Simulation summary

[MS2] tetragonal Pb2CdO3 [#139] (remark: doubtful: it includes the strain energy of another functional's geometry): heat of formation = -0.95 eV/atom
[r2SCAN meta-GGA] monoclinic Ca8Cr3N8 [#12]: logarithmic volume derivative of the magnetic moment = 1.12, bulk modulus = 79.7 GPa
[r²SCAN+rVV10 with HSE06 band edges] stannite Cu2HgSiTe4 [#121], phosphorus atom occupying a silicon lattice site: ZPL energy for hole capture by the 0 charge state = 0.58 eV, reorganisation energy λ for hole capture by a centre of charge 0 = 0.13 eV, average phonon energy for hole capture in charge state 0 = 12 meV, lower limit on the Huang–Rhys factor for hole capture by a center of charge 0 = 10.6, classical NMP hole-capture barrier (initial charge state 0) = 0.40 eV, peak emission energy E_em for hole capture at charge 0 (if radiative) = 0.45 eV
[r2SCAN meta-GGA] cubic Zr4Pd2N [#227]: calculated VBM–CBM gap = 0.00 eV
[r2SCAN meta-GGA] triclinic MnAs4 [#2]: heat of formation = -0.05 eV/atom
[r²SCAN with spin–orbit coupling] monoclinic La2CuS4 [#14]: spin splitting of the valence band = 0.00 meV, linear spin-splitting coefficient for holes = 0.00 eV Å, SOC-induced conduction-band spin splitting = 0.00 meV, conduction-band spin-splitting constant α = 0.00 eV Å
[r²SCAN+rVV10] K2Te2 [P-62m]: band gap pressure coefficient = -98.9 meV/GPa, calculated dE_g/d ln V = 1.57 eV, calculated a_V (lowest direct gap) = 0.13 eV, bulk modulus = 15.8 GPa
[r2SCAN meta-GGA] Sc4AsP2Se [P2/m]: bulk elastic modulus = 97 GPa
[r²SCAN with spin–orbit coupling] B20 CoSi [P213], holes (remark: The undoped crystal's own electrons and holes change the coefficient by 10 μV/K or more up to 10²¹ per cm³ at 300 K, up to 10²¹ at 600 K and up to 10²¹ at 900 K, and the second set's often at heavier doping and lower temperature too. Those values, of which some even have their sign reversed, hang on the overlap, and on giving electrons and holes the same relaxation time. HSE06 gives these bands no gap): Seebeck coefficient at room temperature and a carrier concentration of 1e+18 cm⁻³ = 10 μV/K, Seebeck coefficient at room temperature and a carrier concentration of 1e+19 cm⁻³ = 11 μV/K, Seebeck coefficient at room temperature and a carrier concentration of 1e+20 cm⁻³ = 21 μV/K, Seebeck coefficient at room temperature and a carrier concentration of 1e+21 cm⁻³ = 73 μV/K
[r²SCAN with HSE06 band edges] hexagonal La3BeAlS7 [#173], magnesium atom occupying an aluminum lattice site, at the chemical potential limit most favorable to the defect: formation energy for E_F in the middle of the band gap = -0.63 eV
[r2SCAN meta-GGA] rhombohedral Ni3Pd2AuSe8 [#160]: modulus of rigidity (G) = 20.5 GPa, E = 57.1 GPa, Poisson's coefficient ν = 0.40, D_calc = 7.32 g/cm3, bulk modulus = 92.1 GPa, universal anisotropy index (5G_V/G_R + K_V/K_R − 6) = 0.34
[HSE06 with spin–orbit coupling] Rh2S3 [Pbcn], holes: maximum S²σ/τ at room temperature = 7.3 ×10¹⁰ W/(m K² s), maximum S²σ/τ at 600 K = 24 ×10¹⁰ W/(m K² s), maximum S²σ/τ at 900 K = 43 ×10¹⁰ W/(m K² s)
[r2SCAN meta-GGA] rhombohedral Y4Ag3In [#166] (remark: metallic, and in good metals electrons carry most of the heat): bulk-to-shear modulus ratio = 2.68, speed of longitudinal sound waves = 3.93 km/s, v_t = 1.96 km/s, average sound velocity = 2.20 km/s, Debye temp. = 226 K, amorphous limit of the lattice thermal conductivity = 0.52 W/m·K
[r2SCAN meta-GGA] Pd12CuIn3 [P4/mmm]: unscreened Drude plasma frequency ħω_p = 3.98 eV, minimum unscreened plasma energy over polarizations = 3.58 eV, −ε′/ε″ (633 nm) = 0.42, solar absorptance α_s (opaque) = 33 %, daylight transmission at 10 nm thickness = 24 %, hyperbolic bandwidth = 0.00 eV
[r²SCAN+U] orthorhombic Ni7UO2(BO4)2(BO3)2 [#58]: mean Bader atomic volume of nickel = 8.8 Å3, mean Bader atomic volume of uranium = 14.5 Å3, mean Bader atomic volume of boron = 1.4 Å3, mean Bader atomic volume of oxygen = 11.6 Å3
[r2SCAN meta-GGA] monoclinic PuFeAl [#12]: plutonium site moment = 4.39 Bohr magnetons, iron site moment = -2.09 Bohr magnetons, aluminum site moment = -0.03 Bohr magnetons